| Compound | Space group | Method | Result |
|---|---|---|---|
| orthorhombic Pd$_2$Al | #62 | SG4 | unit-cell volume 169.5 Å³; number of formula units Z 4; volume per atom 14.12 Å³ |
| rhombohedral CaGeTe$_2$ | #166 | r2SCAN meta-GGA | unit-cell volume (hexagonal axes, 12 atoms) 359.3 Å³ |
| monoclinic TaNbAsSb | #7 | PET-OMAD-S (machine-learned potential) | unit cell volume (8 atoms) 152.1 Å³ |
| galena (PbS) | #225 | HSE06+D3 | volume of the conventional unit cell (8 atoms) 202.4 Å³ |
| trigonal Co$_3$Al$_2$Si | #164 | r2SCAN meta-GGA | unit cell volume (6 atoms) 65.82 Å³ |
| FeCu2Al4 | I4/mmm | GGA-PBEsol | cell volume V (Z = 2) 191.3 Å³ |
| orthorhombic BaTiFeAs$_2$ | #67 | r2SCAN meta-GGA | unit-cell volume (20 atoms) 451.2 Å³; volume per atom 22.56 Å³ |
| cubic MnZrF$_6$ | - | PET-OMat-S (machine-learned potential) | volume of the conventional unit cell (32 atoms) 576.6 Å³ |
| cubic Mg$_2$C | #225 | DFT-LDA | volume of the unit cell 158.1 Å³; number of atoms in the cell 12; volume per atom 13.17 Å³ |
| hexagonal CaNbAsSe | #186 | HSE06 hybrid DFT | unit-cell volume 167.9 Å³; number of atoms in the cell 8 |
| Ta2O5 | Cmmm | GGA-PBE | unit cell volume (Z = 2) 198.0 Å³ |
| triclinic ZnBi$_2$F$_{12}$ | #2 | r2SCAN+D3(BJ) | cell volume V (15 atoms) 204.0 Å³; volume per atom 13.60 Å³ |
| rhombohedral NaSn$_2$As$_2$ | #166 | DFT-LDA | unit cell volume (hexagonal axes, Z = 3) 367.8 Å³ |
| orthorhombic CaGaP | #62 | HSE06 hybrid DFT | unit-cell volume 262.9 Å³; number of formula units Z 4 |
| triclinic InIBr$_2$ | #2 | r2SCAN+rVV10 | cell volume V 273.3 Å³; number of formula units Z 2 |
| SnScSbS4 | F222 | GGA-PBEsol | cell volume V (Z = 4) 641.2 Å³ |
| monoclinic In₆GaAlN₆P₂ | Cm, monoclinic | r2SCAN meta-GGA | cell volume V 524.6 Å³; number of formula units Z 2 |
| tetragonal SnSi$_3$ | #115 | DFT-LDA | conventional cell volume 90.97 Å³; number of atoms in the cell 4; volume per atom 22.74 Å³ |
| Na3Ag2AuF6 | C2/m | r2SCAN meta-GGA | unit cell volume 358.0 Å³; number of atoms in the cell 24 |
| rhombohedral PbCdSSe | #160 | MACE-MPA-0+D3(BJ) (machine-learned potential) | unit cell volume (hexagonal axes) 289.2 Å³; number of atoms in the cell 12 |
| MoRu | Pm-3m | GGA-PBE | unit cell volume 30.10 Å³; number of formula units Z 1; volume per atom 15.05 Å³ |
| tetragonal LaNi$_2$P$_2$ | #139 | GGA-PBEsol | volume of the conventional unit cell 149.2 Å³; number of formula units Z 2 |
| rock-salt GaAs | Fm-3m | DFT-LDA | unit-cell volume 148.5 Å³; number of formula units Z 4 |
| Ba2AgB2S6 | C2/m | r2SCAN meta-GGA | unit cell volume (Z = 2) 513.6 Å³ |